{"formula": "Sc3ZnC", "sg": "Pm-3m", "xc": "PET-OMAD-S (machine-learned potential)", "conventional cell volume (5 atoms) [Å³]": 87.98}
{"formula": "Ge5Si7C4", "sg": "Pm", "xc": "r2SCAN", "conventional cell volume [Å³]": 249.1, "number of formula units Z": 1}
{"formula": "BaSrZr2O6", "sg": "Amm2", "xc": "PBEsol", "conventional cell volume (20 atoms) [Å³]": 288.7}
{"formula": "ErZrCo2", "sg": "P4/mmm", "xc": "PBEsol", "conventional cell volume (Z = 1) [Å³]": 65.72}
{"formula": "Hf3Zr3TiN7", "sg": "I4mm", "xc": "PET-MAD-S 1.6 (machine-learned potential)", "conventional cell volume (28 atoms) [Å³]": 325.3}
{"formula": "TiPdAu6", "sg": "C2/m", "xc": "EAM (force field)", "conventional cell volume (16 atoms) [Å³]": 271.2}
{"formula": "In2HgTe2", "sg": "P2_1/m", "xc": "r2SCAN", "remark": "doubtful: this method may have relaxed the cell to another structure than the given one", "conventional cell volume (10 atoms) [Å³]": 311.0, "volume per atom [Å³]": 31.10}
{"formula": "η-Mn3N2", "sg": "I4/mmm", "xc": "r2SCAN+U", "conventional cell volume [Å³]": 114.2, "number of formula units Z": 2}
{"formula": "LiMgPO4", "sg": "Pnma", "xc": "r2SCAN", "conventional cell volume [Å³]": 278.9, "number of atoms in the cell": 28}
{"formula": "LaYIrPd", "sg": "F-43m", "xc": "PET-OMat-S (machine-learned potential)", "conventional cell volume [Å³]": 358.8, "number of formula units Z": 4}
{"formula": "δ-AuSn", "xc": "PBE+D3(BJ)", "conventional cell volume (Z = 2) [Å³]": 91.70}
{"formula": "Li2IrZn", "sg": "F-43m", "xc": "rev-vdW-DF2", "conventional cell volume (Z = 4) [Å³]": 213.8}